Simulation summary

Compound; Space group; Method; Result
AlZr3N; Cmcm, no. 63; r2SCAN meta-GGA; "cell volume 350.0 Å³; number of atoms in the cell 20"
NbP (niobium phosphide); I41md, no. 109; r2SCAN meta-GGA; "volume of the unit cell (8 atoms) 127.4 Å³; volume per atom 15.93 Å³"
MnSc2; I4/mcm, no. 140; GGA-PBE; "unit-cell volume 238.6 Å³; number of atoms in the cell 12"
InSb (indium antimonide); P4/mmm, no. 123; PET-OMat-S (machine-learned potential); "cell volume V 58.99 Å³; number of formula units Z 1; volume per atom 29.49 Å³"
NaRbSe; F-43m, no. 216; r2SCAN meta-GGA; "volume of the conventional unit cell 430.1 Å³; number of atoms in the cell 12; volume per atom 35.84 Å³"
K5Cl4Br; R-3m, no. 166; GGA-PBEsol; "unit cell volume (hexagonal axes) 938.8 Å³; number of formula units Z 3; volume per atom 31.29 Å³"
TiV2AlC2; P63/mmc; DFT-LDA; "volume of the unit cell 130.9 Å³; number of formula units Z 2"
MgAu2HfO4; Pbcm; r2SCAN meta-GGA; unit cell volume (Z = 4) 432.6 Å³
Pt6FeMg; P4/mmm, no. 123; r2SCAN meta-GGA; "conventional cell volume 119.3 Å³; number of formula units Z 1"
Np2ZnK3O9; P-3m1, no. 164; r2SCAN meta-GGA; unit cell volume (15 atoms) 213.3 Å³
SnNi5Mg; P4/mmm, no. 123; PET-OMat-S (machine-learned potential); "volume of the conventional unit cell 95.86 Å³; number of atoms in the cell 7"
alpha-uranium trioxide; P-3m1, no. 164; r²SCAN+D3(BJ); "unit-cell volume 50.79 Å³; number of atoms in the cell 4"
Mg2Ba8Li6NF23; I4/mmm, no. 139; r2SCAN meta-GGA; "unit cell volume (80 atoms) 1047 Å³; volume per atom 13.09 Å³"
Al3In3N4Sb2; P3m1, no. 156; GGA-PBEsol; "volume of the unit cell 212.7 Å³; number of formula units Z 1; volume per atom 17.72 Å³"
AcOF (actinium oxyfluoride); R-3m, no. 166; r²SCAN+rVV10; "unit cell volume (hexagonal axes) 315.9 Å³; number of atoms in the cell 18; volume per atom 17.55 Å³"
ZnMgO2; P3m1, no. 156; GGA-PBE; "volume of the conventional unit cell 98.28 Å³; number of atoms in the cell 8"